DFT results

V2Pd2C in R-3m, No. 166 was studied in rMS-RPBEl, where its unit cell volume (hexagonal axes, Z = 3) equals 185.9 Å³.